Crystal & Space group & Functional & Result \\
\hline
AuBa$_{2}$Sr$_{2}$ & P4/mmm & r2SCAN & states at the Fermi level per eV per atom of its element (Ba 5d) 1.15; states at the Fermi level per eV per atom of its element (Sr 4d) 0.54; states at the Fermi level per eV per atom of its element (Au 5d) 0.028 \\
FeSiW & Pnma & r2SCAN & states at the Fermi level per eV per atom of its element (W 5d) 0.86; states at the Fermi level per eV per atom of its element (Fe 3d) 0.97; states at the Fermi level per eV per atom of its element (Si 3p) 0.10 \\
Ca$_{3}$In$_{12}$Y & P4/mmm & r2SCAN & states at the Fermi level per eV per atom of its element (Ca 3d) 0.35; states at the Fermi level per eV per atom of its element (Y 4d) 0.62; states at the Fermi level per eV per atom of its element (In 5s) 0.10; states at the Fermi level per eV per atom of its element (In 5p) 0.29 \\
Al$_{2}$PdPt & P2$_{1}$ & r2SCAN & states at the Fermi level per eV per atom of its element (Pd 4d) 0.11; states at the Fermi level per eV per atom of its element (Pt 5d) 0.15; states at the Fermi level per eV per atom of its element (Al 3p) 0.19 \\